First-principles data

Calculations on Ge4NbV (C2/m) with r2SCAN yield a Drude plasma energy ħΩ_p of 4.89 eV, a vF,rms of 6.44 ×10⁵ m/s, a resistivity–mean free path product (ρλ) of 13.9 ×10⁻¹⁶ Ω m², a plasma frequency along the direction where it is lowest of 3.95 eV, a Drude plasma energy (maximum over directions) of 5.31 eV and a product of bulk resistivity and mean free path (ρ0λ) along the optimal axis of 12.0 ×10⁻¹⁶ Ω m².
With r2SCAN, we obtain for Ga4Ir2RhSr (R-3m) a spectral reflectance R(λ) at 450 nm of 44 %, a spectral reflectance R(λ) at 550 nm of 54 %, a spectral reflectance R(λ) at 633 nm of 55 % and a spectral reflectance R(λ) at 650 nm of 54 %.
Calculations on La3PdSn3 (C2/m) with r2SCAN yield a net magnetization of 0.1 Bohr magnetons per atom.
Calculations on conduction electrons in Ge2Na6S7 (C2/c) with r2SCAN+SOC yield a maximum S²σ/τ at 300 K of 2.4 ×10¹⁰ W/(m K² s) and a maximum S²σ/τ at 600 K of 4.5 ×10¹⁰ W/(m K² s).
Calculations on CuPN2 (I-42d) with an independent-particle absorption spectrum (r2SCAN, shifted to HSE06's gap) yield a computed absorption onset relative to the band gap of 0.55 eV, a birefringence at 589 nm of 0.024 and a real refractive index (589 nm) of 2.36.
With HSE06, we obtain for Al3As2Sb (P3m1) a computed min. direct gap of 1.075 eV.
Calculations on RhPdAl2 (P4/mmm) with r2SCAN yield a Drude plasma energy ħΩ_p of 5.61 eV, a vF,rms of 8.12 ×10⁵ m/s, a resistivity–mean free path product (ρλ) of 13.7 ×10⁻¹⁶ Ω m², a plasma frequency along the direction where it is lowest of 4.71 eV, a Drude plasma energy (maximum over directions) of 7.08 eV and a product of bulk resistivity and mean free path (ρ0λ) along the optimal axis of 9.40 ×10⁻¹⁶ Ω m².
With r2SCAN, we obtain for LaAg3S3 (R-3) an average phonon frequency of the Ag atoms of 67 cm⁻¹, an average phonon frequency of the La atoms of 108 cm⁻¹ and an average phonon frequency of the S atoms of 214 cm⁻¹.
With r2SCAN+rVV10, we obtain for P6/mmm LaCu2(0001) on Fm-3m TiN(100) a separation work of 1.74 J m-2, a closest atomic contact across the interface of 1.97 Å and a ΔΦ (LaCu2 relative to TiN) of 1.47 eV.
Calculations on GaGeN2Ti4 (P-6m2) with HSE06 yield an electronic density of states near the Fermi level (within about 0.2 eV) of 0.361 states/eV per atom.
Calculations on AsNV3 (Cmcm) with r2SCAN yield a stiffness matrix element C44 of 61.4 GPa, a stiffness matrix element C55 of 103 GPa and a stiffness matrix element C66 of 126 GPa.
With HSE06, we obtain for the vacancy–Be complex (V_B–Be_B) in h-boron nitride (P63/mmc) (remark: Be_B–v_B(0) can rearrange into a lower defect; Be_B–v_B(0) has rearranged away from the named sites; Be_B–v_B can rearrange into a lower defect; v_B can rearrange into a lower defect) a pair binding energy (energy cost of separating the pair) for p-type limit, EF = Ev of 2.35 eV and a pair binding energy (energy cost of separating the pair) for neutral defects of 2.35 eV.
Calculations on La3Mg (P4/mmm) with r2SCAN yield a stiffness matrix element C11 of 46.5 GPa, a stiffness matrix element C12 of 7.2 GPa, a stiffness matrix element C13 of 24.7 GPa, a stiffness matrix element C33 of 36.1 GPa, a stiffness matrix element C44 of 27.9 GPa and a stiffness matrix element C66 of 18.1 GPa.
Calculations on As on Hf's site in amorphous HfAl2O5 with HSE06 (remark: this method failed its lab check; a learned potential made the glass) yield a standard deviation over sites of the +1/0 transition level above the valence band edge of 0.41 eV, a standard deviation over sites of the 0/-1 transition level above the valence band edge of 0.29 eV and a standard deviation over sites of the +1/-1 transition level above the valence band edge of 0.29 eV.
With HSE06, we obtain for MgSe4Tl2 (P-42m) a computed min. direct gap of 1.090 eV and a harmonic average of the effective mass of holes over crystal directions of 0.306 m₀.
With HSE06, we obtain for cadmium iodide (R-3m) a computed band gap Eg of 3.2 eV. Experimentally, CdI2 (hexagonal) has a band gap of 3.47 eV.
With BEEF-vdW, we obtain for InNaSTe (Cc) an average volume per atom of 33 Å³/atom.
With r2SCAN, we obtain for MgCdCuInSe4 (Cm) a density of 5.027 g/cm³, a nearest-neighbor distance averaged over all atoms of 2.513 Å, an a-axis lattice constant of 15.49 Å, a length of lattice vector b of 4.199 Å, a cell length c of 7.240 Å and an angle β between the conventional lattice vectors a and c of 117.7 °.
Calculations on AsGeP (Pbam) (temperature: 300) with r2SCAN+rVV10 yield a LTC in the direction of easiest heat flow at 300 K from the phonon Boltzmann equation at the r2SCAN level of 38.30 W/(m K), a r2SCAN-BTE orientationally averaged lattice thermal conductivity at 300 K in the isotopically pure limit of 16.21 W/(m K), a four-phonon scattering rate of heat-carrying phonons normalized to their total rate at 300 K (Boltzmann equation, r2SCAN functional) of 7.0 %, a MFP below which phonons contribute 50% of κ_lat at 300 K (r²SCAN, BTE) of 74.9 nm, a lattice thermal conductivity along the a axis at 300 K from the Boltzmann transport equation with r2SCAN of 5.02 W/(m K) and a BTE-calculated b-direction phonon thermal conductivity κph at 300 K in r2SCAN of 1.93 W/(m K).
Calculations on BaCa5Sr6 (C2/m) with r2SCAN yield an average volume per atom of 52 Å³/atom.
With r2SCAN, we obtain for diffusion of Si-site S via Si vacancies in diamond-cubic silicon (neutral) (remark: By r2SCAN's final energies the form with 2 unpaired electrons is 0.03 eV lower, but its own barrier failed a test; By HSE06's final energies the form with 2 unpaired electrons is 0.12 eV lower, but its own barrier failed a test; this method missed its lab check) a migration barrier in all three dimensions of 2.07 eV.
Calculations on CdGa4SSb4 (R3m) with r2SCAN+rVV10 shifted to the HSE06 gap yield a computed excess of the optical onset over the energy gap of 0.19 eV, a photon energy at which the direct absorption coefficient reaches 10 μm⁻¹ of 2.07 eV, an α_dir(589 nm) of 12 per μm and an ideal solar cell efficiency η (thickness L = 0.5 μm, direct absorption) of 21.5 %.
Calculations on AuFeZr3 (Fmmm) with r2SCAN yield a minimum zirconium–iron bond distance d_min of 2.53 Å and a closest Au–Au contact distance of 2.60 Å.
With r2SCAN, we obtain for Ho2In (P63/mmc) (remark: metallic, and in good metals electrons carry most of the heat) a B/G of 1.90, a vl of 3.36 km s⁻¹, a transverse acoustic velocity of 1.87 km s⁻¹, a mean sound velocity vm of 2.08 km s⁻¹, a ΘD of 205 K and a minimal lattice thermal conductivity (k_min) of 0.43 W/(m K).
Calculations on Cs2K2MgIn2As4 (Pbcm) with r2SCAN+rVV10 yield an elongation of the equilibrium crystal shape of 2.4, an equilibrium crystal shape (ECS) flatness of 1.16, a largest {hkl} Wulff area fraction of 31 %, a weighted surface energy γ̄ (Wulff shape) of 0.31 J m-2, a ΔEf (5 nm particle) of -0.583 eV atom⁻¹ and an equilibrium morphology sphericity of 0.84.
With r2SCAN+SOC, we obtain for Br6Cu2Te (R-3) a hole-band spin splitting of 0.00 meV, a linear-in-k valence-band spin-splitting parameter of 0.00 eV Å, a SOC-induced conduction-band spin splitting of 0.00 meV and a linear spin-splitting coefficient of the conduction band of 0.00 eV Å.
With HSE06, we obtain for a Cu monovacancy (V_Cu) in Cu2In2S5Zn (Cm) (site 2a at 0.2 0 0.2) a (0/-) acceptor level above the valence band of 0.09 eV and a (0/-) acceptor level below the conduction band of 1.07 eV.
Calculations on bismuth oxytelluride (I4/mmm) with r2SCAN yield a softest optical mode frequency at q = 0 (negative if unstable) of 20.52 cm⁻¹.
With r2SCAN+SOC, we obtain for p-type conduction in AgSe3Te (C2/m) (remark: The undoped crystal's own electrons and holes change the coefficient by 10 μV/K or more up to 10²⁰ per cm³ at 300 K, up to 10²⁰ at 600 K and up to 10²¹ at 900 K, and the second set's often at heavier doping and lower temperature too. Those values, of which some even have their sign reversed, hang on the overlap, and on giving electrons and holes the same relaxation time. r2SCAN can close a real gap. HSE06 gives these bands a gap of 0.16 eV) a thermopower at 900 K for a doping level of 1e+18 cm⁻³ of -38 uV/K, a thermopower at 900 K for a doping level of 1e+19 cm⁻³ of -36 uV/K, a thermopower at 900 K for a doping level of 1e+20 cm⁻³ of -15 uV/K and a thermopower at 900 K for a doping level of 1e+21 cm⁻³ of 43 uV/K.
Calculations on ordered Sn0.25Si0.75 (P3m1) with rSCAN (remark: doubtful: the gap is so narrow that the bands may be crossed or inverted) yield a computed min. direct gap of 0.352 eV.
With HSE06, intrinsic part, bands filled at 300 K, we obtain for AsBi2Se (R-3m) a σSH (HSE06) of 257 ħ/e S/cm and a SHC for spin along the spin-current direction (HSE06) of 46 ħ/e S/cm.
Calculations on AgBSe2 (C2/c) with HSE06 yield a computed band gap Eg of 1.7 eV.